r²SCAN run on Rb2MoO3(SeO3) (space group Pnma), at 300 K finished: Λ_median of heat-carrying phonons = 3.1 nm, median v_g (heat carriers) = 1.8 km s⁻¹
r2SCAN with HSE06 band edges run on NaSi (space group C2/c), vacant silicon site (VSi), site 8f at 0.06 0.2 0.69 finished: number of unpaired electrons per defect of charge +2 = 0.00, number of unpaired electrons per defect of charge +1 = 1, number of unpaired electrons per defect of charge 0 = 2, number of unpaired electrons per defect of charge -1 = 1